DFT results

compound	symmetry	theory	result
ReAlPb	P4/nmm	PET-OMAD-S (machine-learned potential)	unit cell volume 112.3 Å³; number of atoms in the cell 6; volume per atom 18.72 Å³
CuFePtCr2Te4	P3m1	r2SCAN	unit cell volume (9 atoms) 217.8 Å³; volume per atom 24.20 Å³
MgCd2ZnSTe3	Amm2	PBEsol	cell volume 476.0 Å³; number of formula units Z 2
Ga3PAsSb	Cm	PET-OMAD-S (machine-learned potential)	volume of the unit cell 281.8 Å³; number of atoms in the cell 12
CdHgTe2	P3m1	PET-OMAD-S (machine-learned potential)	volume of the unit cell 137.7 Å³; number of atoms in the cell 4
LaCo2B2	I4/mmm	r2SCAN	volume of the unit cell (10 atoms) 131.9 Å³
NbSiC2	P6_3mc	PBEsol	unit cell volume (8 atoms) 97.16 Å³; volume per atom 12.14 Å³
Ca5Ge3H	I4/mcm	PET-OMAD-S (machine-learned potential)	volume of the unit cell (36 atoms) 836.2 Å³